With r²SCAN+rVV10, we obtain for NdCd (110)/AlN (11-20) (remark: this method failed a lab check: work of separation) a work of separation of 1.66 J/m².